Simulation summary

DFT (r2SCAN) predicts that Ca2RhAg intermetallic [#123] has a Ca 3d partial density of states at the Fermi level per eV per Ca atom of 0.20, a Rh 4d partial density of states at the Fermi level per eV per Rh atom of 0.38 and an Ag 4d partial density of states at the Fermi level per eV per Ag atom of 0.019.
DFT (r2SCAN) gives Ba6IrPtAg2 intermetallic [#146] a Ba 5d partial density of states at the Fermi level per eV per Ba atom of 0.75, an Ir 5d partial density of states at the Fermi level per eV per Ir atom of 0.18, a Pt 5d partial density of states at the Fermi level per eV per Pt atom of 0.077 and an Ag 4d partial density of states at the Fermi level per eV per Ag atom of 0.019.
DFT (r2SCAN) gives CrCuAl2 intermetallic [#123] a Cr 3d partial density of states at the Fermi level per eV per Cr atom of 0.50, a Cu 3d partial density of states at the Fermi level per eV per Cu atom of 0.053 and an Al 3p partial density of states at the Fermi level per eV per Al atom of 0.12.
DFT (r2SCAN) gives the manganese palladium phosphide MnPd7P2 [#139] a Mn 3d partial density of states at the Fermi level per eV per Mn atom of 0.15, a Pd 4d partial density of states at the Fermi level per eV per Pd atom of 0.29 and a P 3p partial density of states at the Fermi level per eV per P atom of 0.52.
r2SCAN+rVV10 predicts that the lanthanum yttrium bismuth arsenide LaYBiAs [#160] has an As 4p partial density of states at the Fermi level per eV per As atom of 0.054.
DFT (r2SCAN) gives Hf3Ir2Ga3 intermetallic [#189] a Hf 5d partial density of states at the Fermi level per eV per Hf atom of 0.38, an Ir 5d partial density of states at the Fermi level per eV per Ir atom of 0.36, a Ga 4s partial density of states at the Fermi level per eV per Ga atom of 0.036 and a Ga 4p partial density of states at the Fermi level per eV per Ga atom of 0.20.
DFT (r2SCAN) gives YAg2In intermetallic [#194] an Y 4d partial density of states at the Fermi level per eV per Y atom of 1.15, an Ag 4d partial density of states at the Fermi level per eV per Ag atom of 0.070, an In 5s partial density of states at the Fermi level per eV per In atom of 0.025 and an In 5p partial density of states at the Fermi level per eV per In atom of 0.62.
DFT (r2SCAN) gives Fe14CoZn intermetallic [#65] a Fe 3d partial density of states at the Fermi level per eV per Fe atom of 0.51, a Co 3d partial density of states at the Fermi level per eV per Co atom of 0.16 and a Zn 3d partial density of states at the Fermi level per eV per Zn atom of 0.012.